We ran phonons alone in PBEsol, with the spins held in order, at 300 K on Fe8Al3 (R-3m) and found that its phonon-limited mean free path of electrons at 300 K is 9.6 nm and its phonon-limited resistivity at 300 K is 19.24 μΩ cm.